When orthorhombic CoLa4N4Pd (#65) is calculated with PBEsol, the cell volume is 340.8 Å³ and the number of formula units Z is 2. We ran PBEsol on CuIn (P63/mmc) and found that its cell volume (4 atoms) is 73.00 Å³. We ran PBEsol on SnSTe (I212121) and found that its cell volume is 390.1 Å³ and its number of formula units Z is 4. When trigonal C2N2Nb3V (#156) is calculated with GAM, the cell volume (Z = 1) is 84.89 Å³. When tetragonal CrF7K2Rb (#127) is calculated with PBE+U, the cell volume (Z = 2) is 377.1 Å³. When orthorhombic titanium aluminide (TiAl) (#62) is calculated with SevenNet-0 (machine-learned potential), the cell volume is 131.2 Å³, the number of atoms in the cell is 8 and the volume per atom is 16.40 Å³. When hexagonal MoN2Ti (#194) is calculated with PBEsol, the cell volume is 76.95 Å³ and the number of atoms in the cell is 8. We ran r2SCAN on orthorhombic CaOs4Si2 (#65) and found that its cell volume is 222.3 Å³ and its number of formula units Z is 2. When A15 PtV3 is calculated with GAM, the cell volume (8 atoms) is 111.5 Å³. We ran r2SCAN on HgCd4O5 (I4/m) and found that its cell volume is 266.0 Å³, its number of atoms in the cell is 20 and its volume per atom is 13.30 Å³. We ran r2SCAN on scheelite-type lead tungstate and found that its cell volume (Z = 4) is 361.4 Å³. We ran r2SCAN on hexagonal AgErSn (#186) and found that its cell volume is 139.1 Å³, its number of formula units Z is 2 and its volume per atom is 23.19 Å³. We ran r2SCAN on hexagonal GeLiMn (#194) and found that its cell volume (Z = 2) is 91.86 Å³. We ran PBE+U on magnesium manganese silicate olivine and found that its cell volume (28 atoms) is 319.8 Å³. We ran PBEsol on rhombohedral As6Ga7Sb (#160) and found that its cell volume (hexagonal axes, Z = 3) is 988.7 Å³ and its volume per atom is 23.54 Å³. When tetragonal Te5Tl2 (#87) is calculated with PBEsol, the cell volume (14 atoms) is 469.5 Å³ and the volume per atom is 33.54 Å³.